DFT results

OsAu5 (Cmmm) by mBEEF => density of states within about 0.2 eV of the Fermi level 0.694 states/eV per atom
tetragonal BaCaMg2Pd (P4/mmm, no. 123) by DFT (r2SCAN) => field gradient Vzz (Pd) 12.2 ×10²¹ V/m², field gradient's asymmetry (Pd) 0.00, quadrupole coupling size (Pd) 194 MHz, highest NQR line (Pd) 58.3 MHz
orthorhombic SrNb8O14 (Pbam, no. 55), (110) surface, half a plane of Sr2O2 termination above Nb, from the bulk band edges by DFT (r2SCAN) => surface electron affinity 3.54 eV
monoclinic AgGaTeSe (Cc, no. 9), Mg(Ga) center, optimal growth conditions for forming the defect by r2SCAN+rVV10 with HSE06 band edges => formation energy with Fermi level at valence band top (charge 0) 1.25 eV, formation energy with Fermi level at valence band top (charge -1) 1.28 eV
triclinic BaCu2P2Se6 (P-1, no. 2) by r2SCAN+rVV10 => nearest neighbours (P–Se) 2.16 Å, nearest neighbours (Cu–Se) 2.34 Å, nearest neighbours (Ba–Se) 3.28 Å
rhombohedral Cs4Tl3AgBr8 (R-3m, no. 166) by r2SCAN+rVV10 => electrons per atom (filled shells, Cs 5p) 6.0, band centre from the valence band top (filled shells, Cs 5p) -7.30 eV, electrons per atom (filled shells, Tl 6s) 2.0, band centre from the valence band top (filled shells, Tl 6s) -3.37 eV, electrons per atom (filled shells, Tl 6p) 0.8, electrons per atom (filled shells, Ag 4d) 10
scheelite-type barium tungstate (I41/a, no. 88) by DFT (r2SCAN) => volume 16.8 Å³ per atom
monoclinic Ca2Ni3O8 (C2/m, no. 12) by GW (G0W0@r2SCAN) => calculated least direct gap 2.08 eV, quasiparticle weight at valence top 0.66, quasiparticle weight at conduction bottom 0.67
trigonal Cd3Se2Te (P3m1, no. 156), biaxially strained by +1.5% in the (0001) plane by WC => volume 30.8 Å³ per atom
triclinic Cu2Mn3Ti(PO4)6 (P1, no. 1) by r2SCAN+U => nearest neighbours (P–O) 1.49 Å, nearest neighbours (Mn–O) 1.83 Å, nearest neighbours (Ti–O) 1.85 Å, nearest neighbours (Cu–O) 1.95 Å
VRh6Pt (P4/mmm) by DFT (r2SCAN) => interband ε2 (0.5 eV) 155, interband ε2 (0.75 eV) 102, interband ε2 (1 eV) 83, interband ε2 (1.25 eV) 66, interband ε2 (1.5 eV) 66, interband ε2 (2 eV) 42
orthorhombic ScAsS3 (Pnma, no. 62), S(i) center by hybrid DFT (HSE06) => transition level above valence band (+2/0) 0.77 eV, transition level below conduction band (+2/0) 0.82 eV
orthorhombic ZrTa3Ni2 (Fmm2, no. 42) by DFT (r2SCAN) => elastic constant (C44) 56.0 GPa, elastic constant (C55) 62.3 GPa, elastic constant (C66) 67.9 GPa
orthorhombic UOCl2 (Pbam, no. 55) by r2SCAN+U shifted to the HSE06 gap => calculated onset above band gap 0.10 eV, onset of direct absorption at 10 per μm 4.76 eV, direct absorption at 589 nm 0.00 per μm, efficiency of an ideal solar cell 0.5 μm thick by direct absorption 6.6 %
rhombohedral Ba2Ti7O16 (R-3, no. 148), (11-23) surface, 2 O termination above 3 O, from the bulk band edges by hybrid DFT (HSE06) => surface electron affinity 2.87 eV
TiS2, sheet by DFT (PBEsol) => work function 5.74 eV